Computed values

| crystal | space group | case | functional | remark | result |
|---|---|---|---|---|---|
| CoWO₃F₂ | Cmcm | for T = 300 K | r2SCAN+U | - | lattice thermal conductivity 2.3 W/(m K); isotopically pure lattice thermal conductivity 2.3 W/(m K); lattice thermal conductivity in 100 nm grains 2.1 W/(m K); lattice thermal diffusivity 0.89 mm²/s; isochoric heat capacity 2.56 MJ/(m³ K); heat capacity weighted anharmonic linewidth percent of frequency 7.5 |
| cubic ZnSe (110)/tetragonal CuGaSe₂ (110) | - | - | r2SCAN+rVV10 | - | work of separation 1.07 J/m²; shortest distance across 2.38 Å; interface dipole -0.16 eV |
| NbFe₃Ni₁₂ | P4/mmm | - | DFT (r2SCAN) | - | nearest neighbours (Fe–Ni) 2.46 Å; nearest neighbours (Ni–Ni) 2.49 Å; nearest neighbours (Nb–Ni) 2.51 Å |
| Ag3Sn2Si3P6 | I-43m | C on P's site | r2SCAN with HSE06 band edges | - | transition level above valence band (0/-1) 0.02 eV; transition level below conduction band (0/-1) 0.49 eV |
| GaP₀.₇₄₅As₀.₂₅₅ | F-43m | random solid solution | hybrid DFT (HSE06) | - | calculated band gap 2.2 eV |
| Ca2MgIr3 | P63/mmc | - | DFT (r2SCAN) | - | permittivity at 633 nm (ε1) -4.6; permittivity at 633 nm (ε2) 14 |
| LaMnPt₂ | R-3m | - | DFT (r2SCAN) | - | states at Fermi level with spin-orbit coupling 0.39 per eV per atom; cohesive energy with spin-orbit coupling 5.29 eV/atom |
| Sc6Ga2N | Fm-3m | - | mTASK | - | density of states within about 0.2 eV of the Fermi level 0.875 states/eV per atom |
| Mg3Pt | P63/mmc | - | DFT (r2SCAN) | - | interband ε2 (0.5 eV) 49; interband ε2 (0.75 eV) 33; interband ε2 (1 eV) 28; interband ε2 (1.25 eV) 16; interband ε2 (1.5 eV) 12; interband ε2 (2 eV) 12 |
| Sc2VRh5B2 | P4/mbm | - | DFT (r2SCAN) | - | magnetic moment 0.0 μB/atom |
| cubic LiCl (100)/monoclinic SrSiO₃ (11-1) | - | - | r2SCAN+rVV10 | - | work of separation 0.527 J/m²; shortest distance across 1.80 Å; interface dipole 0.165 eV |
| Nb2AgC | P63/mmc | - | DFT-PBEsol | without LO-TO splitting | highest zone-center phonon 673 cm-1 |